Ni₃CoSe₂S₂ in Cmm2 | DFT (r2SCAN) | E_above_hull 67 meV atom⁻¹ | E_coh 4.06 eV per atom | DOS at EF 0.60 per eV per atom | bare linear specific-heat coefficient γb 11.28 mJ/(mol K²) | mass density 5.42 g/cc
Sr2Au2Bi in Immm | r2SCAN+rVV10 | E_above_hull 69 meV atom⁻¹ | E_coh 3.62 eV per atom | DOS at EF 0.38 per eV per atom | bare linear specific-heat coefficient γb 4.45 mJ/(mol K²) | mass density 9.22 g/cc | ΔEf with SOC -0.796 eV per atom
ScFe8Al3 in P3m1 | DFT (r2SCAN) | E_above_hull 134 meV atom⁻¹ | E_coh 4.43 eV per atom | DOS at EF 0.71 per eV per atom | bare linear specific-heat coefficient γb 20.0 mJ/(mol K²) | mass density 5.99 g/cc
EuPd₃Al₂ in P6/mmm | DFT (r2SCAN) | E_above_hull 0.0 meV atom⁻¹ | E_coh 4.49 eV per atom | DOS at EF 0.43 per eV per atom | bare linear specific-heat coefficient γb 6.12 mJ/(mol K²) | mass density 8.04 g/cc
Li₂MnScS₄ in P2/m | DFT (r2SCAN) | E_above_hull 29 meV atom⁻¹ | E_coh 4.34 eV per atom | DOS at EF 0.20 per eV per atom | bare linear specific-heat coefficient γb 3.76 mJ/(mol K²) | mass density 2.94 g/cc
In3Si23 in Pm-3n | DFT (r2SCAN) | E_above_hull 126 meV atom⁻¹ | E_coh 4.28 eV per atom | DOS at EF 0.21 per eV per atom | bare linear specific-heat coefficient γb 13.0 mJ/(mol K²) | mass density 3.11 g/cc
Nb2Ru5B2Sb in P4/mbm | DFT (r2SCAN) | E_above_hull 0.0 meV atom⁻¹ | E_coh 6.39 eV per atom | DOS at EF 0.19 per eV per atom | bare linear specific-heat coefficient γb 4.6 mJ/(mol K²) | mass density 10.39 g/cc | ΔEf with SOC -0.458 eV per atom
CrCoRh in Cmcm | DFT (r2SCAN) | E_above_hull 163 meV atom⁻¹ | E_coh 4.49 eV per atom | DOS at EF 0.84 per eV per atom | bare linear specific-heat coefficient γb 5.94 mJ/(mol K²) | mass density 9.29 g/cc